First-principles data

When the (110) surface of AgAlGe2O6 (C2/c) (ending in half a plane of O over half a plane of O and Ag) is calculated with r²SCAN, the energy of occupied surface states above the valence band maximum is 1.36 eV and the mean tensile surface stress (τ$_{11}$ + τ$_{22}$)/2 is 1.5 N/m. When the Ti$_{2}$NdLiO$_{6}$ (0 1 0) surface (Pmc2$_{1}$) (terminated by 2 O, with O and Li beneath) is calculated with r²SCAN (remark: 4f levels left out), the energy of occupied surface states above the valence band maximum is 0.23 eV and the mean tensile surface stress (τ$_{11}$ + τ$_{22}$)/2 is 1.1 N/m. When the CuLaO$_{2}$ (10-11) surface (P6$_{3}$/mmc) (terminated by a half-occupied layer of La, with O beneath) is calculated with r²SCAN, the energy of occupied surface states above the valence band maximum is 0.24 eV, the unoccupied surface-state position below the conduction band edge is 0.47 eV and the mean tensile surface stress (τ$_{11}$ + τ$_{22}$)/2 is 0.0 N/m. When the C$_{13}$H$_{14}$Cl$_{2}$N$_{2}$Pb (0 0 1) surface (P2$_{1}$/m) (terminated by 2 H, with 2 H and Cl beneath) is calculated with r²SCAN+rVV10, the energy of occupied surface states above the valence band maximum is 0.20 eV and the mean tensile surface stress (τ$_{11}$ + τ$_{22}$)/2 is 0.1 N/m. We ran r²SCAN+U on the (100) surface of MgMo2O5 (Cmcm) (ending in half a plane of MgMo2O5 over MgMo2O5) and found that its energy of occupied surface states above the valence band maximum is 0.10 eV, its unoccupied surface-state position below the conduction band edge is 0.48 eV and its mean tensile surface stress (τ$_{11}$ + τ$_{22}$)/2 is 1.4 N/m. We ran r²SCAN+U on the β-Ni$_{2}$As$_{2}$O$_{7}$ (1 1 0) surface (C2/m) (terminated by 2 O, with Ni beneath) and found that its energy of occupied surface states above the valence band maximum is 0.40 eV and its mean tensile surface stress (τ$_{11}$ + τ$_{22}$)/2 is 2.4 N/m. When the CsPO$_{2}$S (1 0 0) surface (P-1) (O-terminated, with CsS beneath) is calculated with r²SCAN+rVV10, the energy of occupied surface states above the valence band maximum is 0.14 eV and the mean tensile surface stress (τ$_{11}$ + τ$_{22}$)/2 is 0.2 N/m. When the La$_{2}$SiO$_{5}$ (1 0 -1) surface (P2$_{1}$/c) (O-terminated, with 2 O and La beneath) is calculated with r²SCAN, the energy of occupied surface states above the valence band maximum is 0.20 eV and the mean tensile surface stress (τ$_{11}$ + τ$_{22}$)/2 is 0.5 N/m. We ran r²SCAN on the AgSn$_{2}$P$_{3}$O$_{12}$ (10-14) surface (R-3c) (O-terminated, with O and Sn beneath) and found that its energy of occupied surface states above the valence band maximum is 0.60 eV, its unoccupied surface-state position below the conduction band edge is 0.79 eV and its mean tensile surface stress (τ$_{11}$ + τ$_{22}$)/2 is 1.4 N/m. We ran r²SCAN on the IrMgF$_{6}$ (10-11) surface (R-3) (terminated by a half-occupied layer of Mg, with F beneath) and found that its energy of occupied surface states above the valence band maximum is 0.33 eV and its mean tensile surface stress (τ$_{11}$ + τ$_{22}$)/2 is -0.9 N/m. When the (110) surface of SrTa2O6 (C2/m) (ending in O over O and Ta) is calculated with r²SCAN, the energy of occupied surface states above the valence band maximum is 0.15 eV and the mean tensile surface stress (τ$_{11}$ + τ$_{22}$)/2 is 1.2 N/m. When the (122) surface of Na2Cu5Si4O14 (P-1) (ending in O (out of SiO) over O, Si, Si (out of SiO) and O) is calculated with r²SCAN, the energy of occupied surface states above the valence band maximum is 0.15 eV, the unoccupied surface-state position below the conduction band edge is 0.85 eV and the mean tensile surface stress (τ$_{11}$ + τ$_{22}$)/2 is 0.8 N/m.